Q: What does r2SCAN give for CePt4B (space group P6/mmm)?
A: The cohesive energy is 6.33 eV/atom and the density is 15.61 g/cm³.

Q: What does r2SCAN give for AgScSe2 (space group P-3m1)?
A: The calculated least direct gap is 1.51 eV.

Q: What does r²SCAN+rVV10 give for Fd-3m TiW(100) [bcc (100)] on I4/mmm Ba2HfS4(001) (remark: this method failed a lab check: work of separation)?
A: The work of separation is 1.32 J/m².

Task: estimate the r²SCAN shifted to the HSE06 gap result for GdAu2O4 (space group C2/c).
Answer: refractive index at 589 nm (along c) 2.67, refractive index at 589 nm (perpendicular to the bc plane) 3.29 and refractive index at 589 nm (along b) 2.90